Simulation summary

When In on Si's site next to interstitial Li in diamond cubic Si (Fd-3m) is calculated with HSE06, the binding energy (positive if they attract) (Fermi level at the valence band's top) is 0.42 eV, the binding energy (positive if they attract) (Fermi level at mid-gap) is 0.56 eV, the binding energy (positive if they attract) (Fermi level at the conduction band's bottom) is 0.56 eV and the binding energy (positive if they attract) (between neutral defects) is 1.56 eV.

When Mg_In-C_P in indium phosphide is calculated with HSE06 (remark: the host may rearrange around C_P–Mg_In(+2)), the binding energy (positive if they attract) (C_P(-1) + Mg_In(-1) + 4 h⁺ → C_P–Mg_In(+2)) is 0.21 eV.

We ran HSE06 on a vacancy of Ga next to a vacancy of O in InGaZnO4 (P2/m) (an ordered alloy) (remark: the host may rearrange around v_Ga–v_O(+2); a lower state of v_Ga–v_O(+2) may be missing; the host may rearrange around v_Ga(0); v_Ga can rearrange into a lower defect) and found that its binding energy (positive if they attract) (Fermi level at the valence band's top) is 1.34 eV.

When N_O-In_Hf in monoclinic hafnia (P2_1/c, #14) is calculated with HSE06 (remark: the host may rearrange around In_Hf(+1); the host may rearrange around N_O(+6); N_O(+6) may not be converged), the binding energy (positive if they attract) (Fermi level at the host's own trapped hole's level) is 1.01 eV.

When P_Si-Al_Si in 4H-silicon carbide (P6_3mc, #186) is calculated with r2SCAN, the binding energy (positive if they attract) (Al_Si(-1) + P_Si(+1) → Al_Si–P_Si(0)) is 0.49 eV.

We ran HSE06 on H_i-v_Ga in gallium arsenide (remark: v_Ga–H_i can rearrange into a lower defect; v_Ga can rearrange into a lower defect) and found that its binding energy (positive if they attract) (Fermi level at the valence band's top) is 1.44 eV, its binding energy (positive if they attract) (Fermi level at mid-gap) is 2.20 eV, its binding energy (positive if they attract) (Fermi level at the conduction band's bottom) is 1.34 eV and its binding energy (positive if they attract) (between neutral defects) is 2.79 eV.

When H_i-Cl_S in tungstenite (tungsten disulfide) (P6_3/mmc, #194) is calculated with r2SCAN, the binding energy (positive if they attract) (Cl_S(+1) + H_i(+1) → Cl_S–H_i(+2)) is -0.35 eV, the binding energy (positive if they attract) (Cl_S(0) + H_i(0) → Cl_S–H_i(0)) is 0.95 eV and the binding energy (positive if they attract) (Cl_S(0) + H_i(-1) → Cl_S–H_i(-1)) is 0.82 eV.

We ran HSE06 on Sb_Ge-S_Ge in germanium and found that its binding energy (positive if they attract) (Fermi level at the valence band's top) is 0.18 eV, its binding energy (positive if they attract) (Fermi level at mid-gap) is 0.84 eV, its binding energy (positive if they attract) (Fermi level at the conduction band's bottom) is 0.92 eV and its binding energy (positive if they attract) (between neutral defects) is 0.92 eV.

We ran PBE0 on N_O-Ge_Y in cubic yttria (remark: some electrons of Ge_Y–N_O(-3) may be the host's own; some electrons of Ge_Y(-2) may be the host's own) and found that its binding energy (positive if they attract) (Ge_Y(-2) + N_O(-1) → Ge_Y–N_O(-3)) is 0.12 eV.

We ran PBE0 on F_O-F_O in rutile germania and found that its binding energy (positive if they attract) (F_O(+1) + F_O(+1) → F_O–F_O(+2)) is -0.25 eV.

We ran HSE06 on v_Hf-P_Si in hafnium silicate (I4_1/amd, #141) (remark: P_Si–v_Hf can rearrange into a lower defect) and found that its binding energy (positive if they attract) (P_Si(+1) + v_Hf(-2) → P_Si–v_Hf(-1)) is 1.21 eV.

When Hf_Al-C_Al in alpha-aluminum oxide is calculated with r2SCAN (remark: C_Al–Hf_Al(-3) has rearranged away from the named sites; the host may rearrange around C_Al–Hf_Al(-3); the host may rearrange around C_Al(-3)), the binding energy (positive if they attract) (C_Al(-3) + Hf_Al(0) → C_Al–Hf_Al(-3)) is 2.94 eV.

When P_Si-N_O in zirconium silicate (I4_1/amd, #141) is calculated with HSE06, the binding energy (positive if they attract) (N_O(+1) + P_Si(+1) → N_O–P_Si(+2)) is -0.19 eV, the binding energy (positive if they attract) (N_O(0) + P_Si(+1) → N_O–P_Si(+1)) is 0.21 eV, the binding energy (positive if they attract) (N_O(-1) + P_Si(+1) → N_O–P_Si(0)) is 1.00 eV and the binding energy (positive if they attract) (N_O(-1) + P_Si(-1) → N_O–P_Si(-2)) is 0.19 eV.

We ran HSE06 on v_O-Hf_In in cubic indium(III) oxide and found that its binding energy (positive if they attract) (Hf_In(+1) + v_O(+2) → Hf_In–v_O(+3)) is -1.02 eV, its binding energy (positive if they attract) (Hf_In(+1) + v_O(+1) → Hf_In–v_O(+2)) is -0.82 eV and its binding energy (positive if they attract) (Hf_In(+1) + v_O(+1) + e⁻ → Hf_In–v_O(+1)) is -0.59 eV.

We ran PBE0 on Ge_Si-B_Si in beta-silicon nitride and found that its binding energy (positive if they attract) (B_Si(0) + Ge_Si(0) → B_Si–Ge_Si(0)) is 0.16 eV and its binding energy (positive if they attract) (B_Si(-1) + Ge_Si(0) → B_Si–Ge_Si(-1)) is 0.12 eV.

When Mg_Ti-F_O in anatase (titanium dioxide) is calculated with HSE06, the binding energy (positive if they attract) (F_O(+1) + Mg_Ti(-2) → F_O–Mg_Ti(-1)) is 0.51 eV.